Sc3Se2S in #71, ε_[001] = +1%, uniaxial / SevenNet-0 (machine-learned potential) / lowest zone-center optical phonon frequency (negative if imaginary) 76.24 cm^-1
Sc9HfIn2 in #123 / r²SCAN / Js 0.15 T / spin polarization of the density of states at the Fermi level 19 %
TiNbGa2As2 in P4mm / HISS (remark: without LO-TO splitting) / maximum zone-center phonon frequency (no LO-TO splitting) 280 cm^-1
La2Pt6Al in #164 / r²SCAN / nearest-neighbour Pt–Al distance 2.51 angstrom / nearest-neighbour La–Pt distance 2.99 angstrom
Hf2ZrPdCu2Al3 in #38 / r²SCAN / spectral reflectance R(λ) at 450 nm 50 % / spectral reflectance R(λ) at 550 nm 51 % / spectral reflectance R(λ) at 633 nm 53 % / spectral reflectance R(λ) at 650 nm 53 %
SiAs2S5 in #2 / r2SCAN+rVV10 / formation energy -0.38 eV atom⁻¹
Sc2IrAl in #123 / r²SCAN / total DOS at the Fermi energy calculated with SOC 0.53 per eV per atom / cohesion energy calculated with SO coupling 5.29 eV atom⁻¹
Sr2EuUO6 in #14 / r²SCAN / Eu-site μ_spin magnitude (incl. SOC) 6.18 μ_B / U-site μ_spin magnitude (incl. SOC) 0.52 μ_B
B2 RuGa in Pm-3m / r²SCAN / superconducting energy gap 0.17 meV / λL 32 nm / SC coherence length (ξ) 470 nm / electronic specific heat coefficient γ including electron-phonon enhancement 6.2 mJ/(K² mol of formula units) / N(EF) for both spins 0.88 per eV per atom / Drude plasma energy 7.6 eV
SrNi(CN)4·5H2O in #12 / r2SCAN+rVV10 / average Sr Bader charge 1.71 e / average Ni Bader charge 0.77 e / average C Bader charge 0.85 e / average O Bader charge -1.24 e / average N Bader charge -1.46 e / average H Bader charge 0.62 e
SnMo2S8 in C2/m / HSE06 / theoretical E_gap 0.00 eV
Au4Zn3Al in #139 / r²SCAN / C11 190 GPa / C12 84.0 GPa / C13 135 GPa / C33 147 GPa / C44 53.1 GPa / C66 6.4 GPa
RbNaPuF6 in #163 / r2SCAN+U / μ_Pu 3.51 μ_B
YIn2AlS6 in #15 / r2SCAN+rVV10 / specific heat at constant volume at 298 K 0.416 J/g·K
Rb2Y2HfS6 in #12 / r2SCAN + spin-orbit coupling / spin splitting of the valence band 0.00 meV / valence-band linear Rashba/Dresselhaus spin-splitting coefficient 0.00 eV Å / spin splitting of the conduction band 0.00 meV / coefficient α of the linear-in-k spin splitting in the conduction band 0.00 eV Å
MgAgInTe3 in #8 / HSE06 / lowest zone-center optical phonon frequency (negative if imaginary) 33.47 cm^-1